Computed values

- La2Ir5Cu5 in Pmmm: r²SCAN distance to the convex hull 19 meV/atom, cohesion energy 5.62 eV per atom, DOS at E<sub>F</sub> 0.56 per eV per atom, band-structure Sommerfeld coefficient γ<sub>band</sub> 15.8 mJ/(mol K²), density 13.12 g/cc, spin-orbit-corrected formation energy per atom -0.381 eV per atom
- CuZn<sub>13</sub> in C2/m: r²SCAN distance to the convex hull 28 meV/atom, cohesion energy 1.64 eV per atom, DOS at E<sub>F</sub> 0.24 per eV per atom, band-structure Sommerfeld coefficient γ<sub>band</sub> 8.1 mJ/(mol K²), density 7.68 g/cc
- ZrFe4Pd in F-43m: PBEsol+DMFT γ<sub>el</sub> 181.80 mJ/(mol K²)
- RhPtNi<sub>2</sub> in P4mm: PBEsol+DMFT γ<sub>el</sub> 32.444 mJ/(mol K²)
- ordered Ta<sub>0.75</sub>Nb<sub>0.25</sub>S<sub>2</sub> in R-3m: PBEsol+DMFT γ<sub>el</sub> 3.306 mJ/(mol K²)
- MoIr<sub>3</sub>Al<sub>2</sub> in P4/mmm: PBEsol+DMFT γ<sub>el</sub> 3.582 mJ/(mol K²)
- ScMnRhSi<sub>2</sub> in I-4m2: r²SCAN distance to the convex hull 5 meV/atom, cohesion energy 5.25 eV per atom, DOS at E<sub>F</sub> 0.33 per eV per atom, band-structure Sommerfeld coefficient γ<sub>band</sub> 3.95 mJ/(mol K²), density 5.59 g/cc
- Rh<sub>3</sub>NiGa<sub>2</sub>(110) in P4/mmm, 4.2 Å thin film: PBEsol+DMFT γ<sub>el</sub> 20.106 mJ/(mol K²)
- BaCuBi in P6<sub>3</sub>/mmc: r²SCAN+rVV10 distance to the convex hull 62 meV/atom, cohesion energy 3.64 eV per atom, DOS at E<sub>F</sub> 0.04 per eV per atom, band-structure Sommerfeld coefficient γ<sub>band</sub> 0.24 mJ/(mol K²), density 7.50 g/cc, spin-orbit-corrected formation energy per atom -0.655 eV per atom
- ZrPdCu in I4mm: r²SCAN distance to the convex hull 5 meV/atom, cohesion energy 5.07 eV per atom, DOS at E<sub>F</sub> 0.45 per eV per atom, band-structure Sommerfeld coefficient γ<sub>band</sub> 3.15 mJ/(mol K²), density 8.87 g/cc
- LaGaBr in P-3m1: r²SCAN+rVV10 distance to the convex hull 0.0 meV/atom, cohesion energy 4.42 eV per atom, DOS at E<sub>F</sub> 0.13 per eV per atom, band-structure Sommerfeld coefficient γ<sub>band</sub> 0.93 mJ/(mol K²), density 5.47 g/cc
- ScMg2Pd2Ga in Pmc21: r²SCAN distance to the convex hull 55 meV/atom, cohesion energy 3.74 eV per atom, DOS at E<sub>F</sub> 0.45 per eV per atom, band-structure Sommerfeld coefficient γ<sub>band</sub> 6.36 mJ/(mol K²), density 5.80 g/cc
- Nb<sub>3</sub>Ru in Pm-3n: PBEsol average linear CTE at 300 K 5.523 ppm/°C, Gruneisen gamma at 300 K 1.557, molar heat capacity at constant pressure and 300 K 96.80 J/(mol K), absolute entropy at 298.15 K 127.20 J/(mol K)
- Ni<sub>3</sub>Sb in I4/mmm: PBEsol+DMFT γ<sub>el</sub> 10.964 mJ/(mol K²)
- Pd<sub>5</sub>Cu<sub>3</sub> in Fmmm: r²SCAN distance to the convex hull 18 meV/atom, cohesion energy 4.10 eV per atom, DOS at E<sub>F</sub> 0.71 per eV per atom, band-structure Sommerfeld coefficient γ<sub>band</sub> 13.44 mJ/(mol K²), density 10.91 g/cc
- K<sub>5</sub>Np<sub>2</sub>F<sub>12</sub> in C2/m: r²SCAN distance to the convex hull 43 meV/atom, cohesion energy 4.74 eV per atom, DOS at E<sub>F</sub> 0.49 per eV per atom, band-structure Sommerfeld coefficient γ<sub>band</sub> 21.8 mJ/(mol K²), density 4.17 g/cc, spin-orbit-corrected formation energy per atom -3.495 eV per atom